First-principles data

[PET-OMAD-S (machine-learned potential)] AgGeP in R3m: formation energy per atom = 0.18 eV/atom